First-principles data

formula; symmetry; case; functional; remark; result
InRh3Se2Sn; R-3m, #166; hole transport; HSE06 with spin–orbit coupling; -; "600 K Seebeck coefficient when doped to 1e+18 carriers per cubic centimeter -25 uV/K; 600 K Seebeck coefficient when doped to 1e+19 carriers per cubic centimeter -25 uV/K; 600 K Seebeck coefficient when doped to 1e+20 carriers per cubic centimeter -20 uV/K; 600 K Seebeck coefficient when doped to 1e+21 carriers per cubic centimeter 36 uV/K"
Mg3Ag4In; R-3m; -; DFT (r2SCAN); -; "G-modulus 30.0 GPa; Young's modulus of elasticity 79.4 GPa; Poisson's ratio σ 0.32; mass density 6.99 g cm⁻³; K 75.2 GPa; AU 4.0"
Ge2SSe2Sn; C2, #5; C2 order with 56% unlike pairs; LAK; doubtful: it includes the strain energy of another functional's geometry; energy difference ΔE with respect to the Imm2 ordered configuration -4.058 meV/atom
Au2O5PtZr; Pm, #6; -; DFT (r2SCAN); -; "mass density 10.59 g cm⁻³; decomposition energy (negative if stable) 90 meV/atom; cohesive energy Ec 4.99 eV/atom"
Br4Cl2NiRb2; I4/mmm, #139; -; r²SCAN+U+rVV10; -; "unscreened Drude ħω_p 1.95 eV; lowest bare plasma energy over all polarisations 0.58 eV; lowest plasmon energy 1.59 eV; spectral width of the transmission window above the plasmon 0.44 eV; fraction of incident sunlight absorbed by an opaque specimen 73 %; luminous transmittance T_lum for a 10 nm thin film 83 %"
Ca3La3Ni4; Amm2, #38; -; DFT (r2SCAN); -; "average La Bader charge 0.96 e; average Ni Bader charge -1.46 e"
Ge4NiSr2Zn3; P-4m2, #115; -; DFT (r2SCAN); -; "Vzz(Sr) -1.46 ×10²¹ V/m²; strontium electric field gradient (EFG) asymmetry parameter 0.60; magnitude of e²qQ/h at the Sr site 10.7 MHz; frequency of the uppermost Sr NQR line 1.74 MHz; Vzz(Ni) 0.13 ×10²¹ V/m²; nickel electric field gradient (EFG) asymmetry parameter 0.00"
Ca2MgO3; P-3m1, #164; lanthanum-for-calcium substitution, in the growth that favours it most; r²SCAN with HSE06 band edges; further charges may be stable; defect formation energy of the +1 charge state for EF at the valence band edge -3.20 eV
Ir15Ti; Im-3m, #229; no spin; DFT (r2SCAN); -; "mass density 21.37 g cm⁻³; cohesive energy Ec 7.13 eV/atom; N(EF) 0.833 per eV per atom"
Rh(100) grown on BaSrTi2O6(110) [perovskite (100)]; -; -; r²SCAN+rVV10; -; "shortest nearest-neighbor distance across the interface 2.04 Å; interfacial dipole 0.61 eV"
Y5Zn2Sb; I4/mcm; -; DFT (r2SCAN); -; "interband contribution to ε2 at 0.5 eV 56; interband contribution to ε2 at 0.75 eV 39; interband contribution to ε2 at 1 eV 40; interband contribution to ε2 at 1.25 eV 32; interband contribution to ε2 at 1.5 eV 21; interband contribution to ε2 at 2 eV 12"
Bi4GeS7; Cm, #8; -; r²SCAN with spin–orbit coupling; The undoped crystal's own electrons and holes change the coefficient by 10 μV/K or more up to 10¹⁹ per cm³ at 600 K and up to 10²⁰ at 900 K, and the second set's often at heavier doping and lower temperature too. Those values, of which some even have their sign reversed, hang on the gap, and on giving electrons and holes the same relaxation time. r2SCAN usually makes a gap too narrow. HSE06 gives these bands a gap of 0.56 eV; "undoped thermopower S at room temperature with relaxation time inversely proportional to the DOS -561 uV/K; undoped thermopower S at 600 K with relaxation time inversely proportional to the DOS -283 uV/K; undoped thermopower S at 900 K with relaxation time inversely proportional to the DOS -192 uV/K"